Computed values

Hf₂Ti₂Se₇Te, atomically thin sheet by r2SCAN meta-GGA → work function Φ 5.3 eV